First-principles data

With r2SCAN + SOC, we obtain for Ni₂RhAu in P4/mmm, no. 123 an orbital magnetic moment of nickel with spins along c of 0.052 Bohr magnetons and an orbital moment per Ni atom (M ∥ a) of 0.044 Bohr magnetons. With r2SCAN + SOC, we obtain for NiRhCu₄ in P4/mmm, no. 123 an orbital magnetic moment of rhodium with spins along c of 0.050 Bohr magnetons. With r2SCAN + SOC, we obtain for SrRuTaO₆ in P312, no. 149 an orbital magnetic moment of oxygen with spins along c of 0.003 Bohr magnetons and an orbital moment per O atom (M ∥ a) of 0.003 Bohr magnetons. With r2SCAN + SOC, we obtain for NiPd₂Pt in P4/mmm, no. 123 an orbital magnetic moment of nickel with spins along c of 0.079 Bohr magnetons and an orbital moment per Ni atom (M ∥ a) of 0.077 Bohr magnetons.